With DFT (r2SCAN), we obtain for tetragonal LaMn2Ge2 (space group I4/mmm, no. 139) a magnetic moment of 0.00 μB/formula unit.
With r2SCAN+rVV10, we obtain for monoclinic RbHg2Br5 (space group P2_1/m, no. 11) a magnetic moment of 0.00 μB/formula unit.
With hybrid DFT (HSE06), we obtain for triclinic Ca4ZrN4 (space group P-1, no. 2) a magnetic moment of 0.00 μB/formula unit.
Calculations on monoclinic Sr4NiCo2O9 (space group Cm, no. 8) with DFT (r2SCAN) yield a magnetic moment of 0.00 μB/formula unit.
Calculations on TaRuNi4 (space group F-43m) with HISS (remark: another spin order may be lower) yield a magnetic moment of 4.15 μB/formula unit.
With r2SCAN+rVV10, we obtain for tetragonal K2Sr(OH)2Se·6H2O (space group P4mm, no. 99) a magnetic moment of 0.00 μB/formula unit.
Calculations on Au2Al (space group Pnma) with DFT (r2SCAN) yield a magnetic moment of 0.00 μB/formula unit.
With DFT (r2SCAN), we obtain for Ni2Zn3Si (space group Fd-3m) a magnetic moment of 0.00 μB/formula unit.
Calculations on monoclinic ThSeBr2 (space group C2/m, no. 12) with rev-vdW-DF2 yield a magnetic moment of 0.00 μB/formula unit.
Calculations on Rb2Sn(SeO4)2 (space group R-3m) with DFT (r2SCAN) yield a magnetic moment of 0.00 μB/formula unit.
Calculations on LaCu3O4 (space group Pm-3n) with DFT (r2SCAN) yield a magnetic moment of 0.00 μB/formula unit.
Calculations on CaTa2NbO6 (space group Immm) with DFT (r2SCAN) yield a magnetic moment of 0.00 μB/formula unit.